First-principles data

At the r2SCAN level, TbGeBi (Cmcm) shows a unit cell volume of 309.8 Å³ and a number of formula units Z of 4.
At the GFN1-xTB (tight binding) level, Ag (Im-3m) shows a unit cell volume of 38.14 Å³ and a number of atoms in the cell of 2.
At the LDA level, CSi7 (P3m1) shows a cell volume V of 137.4 Å³ and a number of formula units Z of 1.
At the PBEsol level, B1 KH shows a volume of the conventional unit cell (8 atoms) of 173.1 Å³.
At the SevenNet-l3i5 (machine-learned potential) level, Zr3VN4 (zirconium vanadium nitride) (Pm-3m) shows a unit-cell volume of 93.67 Å³ and a number of atoms in the cell of 8.
According to PET-OMat-S (machine-learned potential), TiNb3C2N2 (Pmm2) has a unit-cell volume (8 atoms) of 87.90 Å³.
According to PBEsol, CuCo2CrO4 (copper cobalt chromium oxide) (C2/m) has a unit cell volume of 159.1 Å³ and a number of formula units Z of 2.
According to HSE06, LuAgF4 (lutetium silver fluoride) (P-6) has a volume of the unit cell of 228.8 Å³ and a number of atoms in the cell of 18.
According to r2SCAN, SrPbSn2O6 (strontium lead tin oxide) (P4/mmm) has a unit cell volume (10 atoms) of 135.2 Å³.
According to r2SCAN+U, Mn2Ca3Si4O14 (C2/c) has a unit-cell volume (92 atoms) of 1088 Å³ and a volume per atom of 11.83 Å³.
According to HSE06, Mo2O3 (molybdenum oxide) (R-3c) has a conventional cell volume (hexagonal axes, Z = 6) of 321.9 Å³.
At the PBEsol level, SnZn2SiO6 (R-3) shows a unit-cell volume (hexagonal axes) of 615.4 Å³, a number of atoms in the cell of 60 and a volume per atom of 10.26 Å³.
At the r2SCAN level, ZrSiSe (P4/nmm) shows a volume of the unit cell (Z = 2) of 113.3 Å³.
According to HSE06+D3, AgH4MoNSe4 (I-4) has a cell volume of 400.3 Å³ and a number of atoms in the cell of 22.
According to vdW-DF-C09, In2NP (P-4m2) has a volume of the conventional unit cell (4 atoms) of 82.33 Å³.
According to CHGNet 0.3.0 (machine-learned potential), SnGe (tin germanide) (P63/mmc) (remark: doubtful: it relaxed to a cell whose proportions differ from the given one's by over 8%) has a cell volume V (8 atoms) of 238.9 Å³ and a volume per atom of 29.87 Å³.
At the PBE+D3(BJ) level, WMoS2Se2 (P3m1) shows a conventional cell volume of 110.9 Å³, a number of formula units Z of 1 and a volume per atom of 18.49 Å³.
At the PET-OMat-S (machine-learned potential) level, GaAl2Sb3 (gallium aluminum antimonide) (P3m1) shows a cell volume V of 181.0 Å³ and a number of formula units Z of 1.
At the r2SCAN level, Ba7SnV16O40(SeO3)8 (Pm) shows a volume of the conventional unit cell of 1350 Å³ and a number of formula units Z of 1.
At the r2SCAN level, Zr3Te2Se (Cmcm) shows a cell volume of 548.6 Å³, a number of formula units Z of 4 and a volume per atom of 22.86 Å³.
At the r2SCAN+U level, VWO4 (Pna21) shows a unit-cell volume (Z = 4) of 255.4 Å³ and a volume per atom of 10.64 Å³.
At the r2SCAN level, the Y-Pt-Ag-Ga compound Y2Pt4AgGa3 (P-4m2) shows a unit-cell volume (Z = 1) of 185.9 Å³ and a volume per atom of 18.59 Å³.
At the r2SCAN level, K4SSe (R-3m) shows a conventional cell volume (hexagonal axes) of 644.2 Å³ and a number of atoms in the cell of 18.
According to HSE06, BaIr2Cu (Cm) has a volume of the conventional unit cell (Z = 2) of 180.6 Å³.
According to r2SCAN+rVV10, PbFCl-type BaHBr has a volume of the conventional unit cell (Z = 2) of 149.5 Å³.
At the PBEsol level, half-Heusler BiPdY shows a conventional cell volume of 291.0 Å³ and a number of atoms in the cell of 12.
According to MS0, Mg2AsBiO6 (R3) has a unit-cell volume (hexagonal axes) of 342.7 Å³ and a number of formula units Z of 3.
According to PBEsol, Ba2NbZrO6 (barium niobium zirconium oxide) (P4/mmm) has a cell volume (10 atoms) of 141.6 Å³.
At the WC level, VSe (Fm-3m) (remark: not the ground state) shows a conventional cell volume of 142.0 Å³, a number of formula units Z of 4 and a volume per atom of 17.75 Å³.
At the PBEsol level, SrCu4P2 (strontium copper phosphide) (R-3m) shows a unit cell volume (hexagonal axes) of 319.3 Å³ and a number of formula units Z of 3.
At the r2SCAN level, PtCo2Ge2 (P4/mbm) shows a cell volume of 127.5 Å³ and a number of formula units Z of 2.
At the r2SCAN level, BaMg2P2 (barium magnesium phosphide) (P-3m1) shows a unit-cell volume (5 atoms) of 125.6 Å³ and a volume per atom of 25.13 Å³.